At the PET-OMAD-S (machine-learned potential) level, Ca2Zn2SiGe [P-6m2, hexagonal] shows a C44 of 38.83 GPa, an isotropic Poisson ratio (VRH) of 0.187, a longitudinal wave speed cL in a polycrystal of 5.161 km/s, a shear sound speed (polycrystalline) of 3.203 km/s and an elastic-constant Debye temperature TD of 383.2 K.